formula; symmetry; method; sunlight absorbed by an opaque piece [%]; daylight through a 10 nm film [%]; width of hyperbolic range [eV]; mean interband ε2 from 800 to 2500 nm
NaTl2Rh3O8; R3m; r²SCAN; 72; 69; 0.00; 12
ZrOsSi; Pnma; r²SCAN; 50; 22; 0.00; 28
Lu₄Zn₅Ge₆; Cmc2₁; r²SCAN; 48; 16; 0.00; 22
LaY₂GaC; P4/mmm; r²SCAN; 51; 26; 0.00; 20